Computed values

crystal & symmetry & functional & result \\
\hline
double perovskite Ba2YBiO6 & Fm-3m, No. 225 & GGA-PBE & unit-cell volume (Z = 4) 653.4 Å³ \\
HgInO2 & P63/mmc & PET-MAD-S 1.6 (machine-learned potential) & unit-cell volume 125.9 Å³; number of atoms in the cell 8; volume per atom 15.74 Å³ \\